At the r²SCAN+rVV10 level, a (100)-oriented monoclinic C₁₃H₁₄Cl₂N₂Zn surface (P2₁/m) (top layer Cl (out of C₂Cl), then Cl, ZnH₂, 2 H, C₂H₂, N₂H₂, 2 C (out of C₂Cl) and 2 H, from the bulk band edges) shows a valence band maximum below the vacuum level of 7.96 eV. According to r2SCAN meta-GGA, monoclinic RhCa₂Si₂ (C2/m) has a V/N of 20.6 A^3/atom. At the r2SCAN meta-GGA level, erbium monosulfide/aluminum nitride (0001) shows an interfacial energy of 0.77 J m⁻². At the DFT (PBEsol) level, CaYNi2H6 (Fm-3m) shows a ΔHf of -0.56 eV per atom.